First-principles data

DFT (LDA) gives cubic Co2Ge (dicobalt germanide) (space group No. 225) (remark: doubtful; another spin order may be lower) a magnetic moment of 0.92 μB per formula unit. DFT-r2SCAN gives rutile iron dioxide a magnetic moment of 0.00 μB/formula unit. HISS gives hexagonal CrGa2 (space group No. 191) (remark: other calculations of this phase find no net moment) a net magnetic moment of 3.95 μB per formula unit. DFT-r2SCAN predicts that Cu3Mo2O8(OH)2 (space group P-1) has a total spin moment of 0.00 μB per formula unit. DFT-r2SCAN gives Gd2W4O15 (space group P21/c) (remark: the magnetic order is undecided) a total spin moment of 0.00 μB/formula unit. DFT (LDA) gives CrFePtAu (space group Pmm2) a magnetic moment per formula unit of 0.00 μB. DFT-r2SCAN predicts that cubic BaSrHf2O6 (space group No. 225) has a total spin moment per formula unit of 0.00 μB. DFT-PBE gives CsMoIn2F6 (space group Fm-3m) (remark: another spin order may be lower) a magnetic moment per formula unit of 3.0 μB. DFT-PBEsol gives Co2NiAl (space group P4/mmm) (remark: other calculations of this phase find no net moment) a total magnetic moment of 2.77 μB/formula unit. DFT-r2SCAN gives cubic TaNb3Fe4Ru4Al4 (space group No. 215) a net magnetic moment of 0.00 μB per formula unit. DFT-r2SCAN gives rhombohedral Mn3Co4Ge (space group No. 166) a total magnetic moment of 13.01 μB per formula unit. PBEsol+SOC gives tetragonal EuSrTi2O6 (space group No. 121) (remark: another spin order may be lower) a total magnetic moment of 6.74 μB/formula unit. r²SCAN+U predicts that monoclinic CuNiV4O12 (space group No. 5) has a net magnetic moment of 3.00 μB per formula unit. DFT-PBE predicts that hexagonal TiReSe4 (space group No. 187) (remark: another spin order may be lower) has a net magnetic moment of 0.55 μB per formula unit. r²SCAN+U predicts that monoclinic Dy2VO5 (space group No. 14) (remark: 4f moments left out) has a magnetic moment per formula unit of 0.00 μB. r²SCAN+rVV10 predicts that Au3Ge5P6 (space group I-43m) has a magnetic moment per formula unit of 0.00 μB.